DFT results

crystal & space group & theory & remark & result \\
\hline
YIr2Al2 & I4/mmm, #139 & r²SCAN & - & energy above hull 72 meV/atom; cohesive energy 6.06 eV/atom; states at Fermi level 0.47 per eV per atom; unenhanced Sommerfeld coefficient 5.55 mJ/(mol K²); density 9.82 g/cm³; formation energy with spin-orbit coupling -0.938 eV/atom \\
sulvanite Cu3NbTe4 & P-43m, #215 & r2SCAN+rVV10, harmonic, at constant volume & - & harmonic heat capacity at 298 K by r2SCAN 191.2 J/(mol K) \\
Ti4Cr2Zn3C3 & C2/c, #15 & r²SCAN & - & energy above hull 156 meV/atom; cohesive energy 4.86 eV/atom; states at Fermi level 0.40 per eV per atom; unenhanced Sommerfeld coefficient 11.4 mJ/(mol K²); density 5.76 g/cm³ \\
ScZr3Fe8 & R3m, #160 & r²SCAN & - & energy above hull 0.0 meV/atom; cohesive energy 5.07 eV/atom; states at Fermi level 0.52 per eV per atom; unenhanced Sommerfeld coefficient 14.9 mJ/(mol K²); density 7.15 g/cm³ \\
AlNbO3 & P-6m2, #187 & r2SCAN, quasi-harmonic to first order, at constant pressure, with the electrons' part, if any & - & heat capacity at constant pressure at 300 K by r2SCAN 85.0 J/(mol K) \\
non-crystalline Si0.716C0.135N0.149:H (26 at.% H, 2.254 g/cm3) & - & r2SCAN+rVV10 & a learned potential made the glass; the alloy has partly unmixed & vibrational entropy at 300 K 1.60 k_B per atom; zero-point energy 129 meV/atom \\
a-Ta–Ni–Si (76 at.% Ta, 12 at.% Ni and 12 at.% Si) & - & r²SCAN & a learned potential made the glass & vibrational entropy at 300 K 4.40 k_B per atom; zero-point energy 29.0 meV/atom \\
Ag2AuGa2 & C2/c, #15 & r²SCAN & - & energy above hull 110 meV/atom; cohesive energy 2.99 eV/atom; states at Fermi level 0.27 per eV per atom; unenhanced Sommerfeld coefficient 3.20 mJ/(mol K²); density 10.43 g/cm³; formation energy with spin-orbit coupling -0.030 eV/atom \\
Mg3HfCo8 & P3m1, #156 & r²SCAN & - & energy above hull 13 meV/atom; cohesive energy 4.18 eV/atom; states at Fermi level 0.79 per eV per atom; unenhanced Sommerfeld coefficient 22.3 mJ/(mol K²); density 7.54 g/cm³; formation energy with spin-orbit coupling -0.073 eV/atom \\
Zr5NiSb3 & P63/mcm, #193 & r²SCAN & - & isochoric heat capacity (50 K) 68.4 J/(mol K); isochoric heat capacity (100 K) 153.9 J/(mol K); isochoric heat capacity (200 K) 202.5 J/(mol K); isochoric heat capacity (298 K) 214.2 J/(mol K); isochoric heat capacity (600 K) 222.3 J/(mol K); isochoric heat capacity (1000 K) 223.2 J/(mol K) \\
Co6Si2B & P-62m & r²SCAN & - & energy above hull 44 meV/atom; cohesive energy 5.11 eV/atom; states at Fermi level 0.49 per eV per atom; unenhanced Sommerfeld coefficient 10.53 mJ/(mol K²); density 7.73 g/cm³ \\
Ba2ZnO3 & C2/c, #15 & r²SCAN & - & vibrational entropy (50 K) 19.8 J/(mol K); vibrational entropy (100 K) 60.0 J/(mol K); vibrational entropy (200 K) 129.0 J/(mol K); vibrational entropy (298 K) 178.8 J/(mol K); vibrational entropy (600 K) 276.6 J/(mol K); vibrational entropy (1000 K) 351.6 J/(mol K) \\
Mg3Pd2Ga4 & C2/m, #12 & r²SCAN & - & energy above hull 8 meV/atom; cohesive energy 3.19 eV/atom; states at Fermi level 0.31 per eV per atom; unenhanced Sommerfeld coefficient 6.66 mJ/(mol K²); density 6.18 g/cm³ \\
Sc3Ni6P5 & Pmmn, #59 & r²SCAN & - & energy above hull 26 meV/atom; cohesive energy 5.10 eV/atom; states at Fermi level 0.54 per eV per atom; unenhanced Sommerfeld coefficient 17.6 mJ/(mol K²); density 5.80 g/cm³ \\
Ta2CrRu3 & R-3m & PBEsol+DMFT & - & electronic heat capacity coefficient γ 14.646 mJ/(mol K²) \\
ordered In0.6Al0.4P & I-4m2, #119 & r²SCAN & - & lowest optical phonon at the zone centre (negative if imaginary) 59.48 cm⁻¹; mean linear thermal expansion coefficient at 300 K 3.551 10⁻⁶/K; mean Grüneisen parameter at 300 K 0.529; heat capacity at constant pressure at 300 K 43.64 J/(mol K); entropy at 298.15 K 55.56 J/(mol K) \\